Simulation summary

D019 WCo3 (P63/mmc) by DFT (r2SCAN) => E above hull 88 meV per atom, crystal binding energy relative to isolated atoms 5.45 eV/atom, D(EF) 0.67 per eV per atom, γ_band 6.36 mJ/(mol K²), crystal density 13.02 g/cm^3, DFT+SOC formation energy 0.094 eV/atom
Ti2Ta3Rh (C2/m) by DFT (r2SCAN) => E above hull 91 meV per atom, crystal binding energy relative to isolated atoms 6.69 eV/atom, D(EF) 0.94 per eV per atom, γ_band 13.32 mJ/(mol K²), crystal density 12.28 g/cm^3, DFT+SOC formation energy -0.252 eV/atom
TiPd3Cu (Cmcm) by DFT (r2SCAN) => E above hull 31 meV per atom, crystal binding energy relative to isolated atoms 4.67 eV/atom, D(EF) 0.40 per eV per atom, γ_band 4.70 mJ/(mol K²), crystal density 10.04 g/cm^3
La4Ir2Ag (R-3m) by r²SCAN+rVV10 => E above hull 67 meV per atom, crystal binding energy relative to isolated atoms 5.58 eV/atom, D(EF) 0.73 per eV per atom, γ_band 11.97 mJ/(mol K²), crystal density 8.09 g/cm^3, DFT+SOC formation energy -0.511 eV/atom
LiCuPu2S5 (Cmc2_1) by DFT (r2SCAN) => E above hull 39 meV per atom, crystal binding energy relative to isolated atoms 4.47 eV/atom, D(EF) 0.63 per eV per atom, γ_band 13.41 mJ/(mol K²), crystal density 7.09 g/cm^3, DFT+SOC formation energy -1.502 eV/atom
τ-manganese aluminum (MnAl) by DFT (r2SCAN) => E above hull 0.0 meV per atom, crystal binding energy relative to isolated atoms 3.73 eV/atom, D(EF) 0.36 per eV per atom, γ_band 1.70 mJ/(mol K²), crystal density 4.90 g/cm^3 [experiment: MnAl (τ (L1_0), P4/mmm): density 5.2 g/cm³]
Bi7Sb (Cm) by r²SCAN+rVV10 => E above hull 5 meV per atom, crystal binding energy relative to isolated atoms 2.58 eV/atom, D(EF) 0.07 per eV per atom, γ_band 1.28 mJ/(mol K²), crystal density 9.38 g/cm^3, DFT+SOC formation energy 0.002 eV/atom
CoNiZn2 (P4/mmm) by DFT (r2SCAN) => E above hull 45 meV per atom, crystal binding energy relative to isolated atoms 3.20 eV/atom, D(EF) 0.30 per eV per atom, γ_band 2.80 mJ/(mol K²), crystal density 8.68 g/cm^3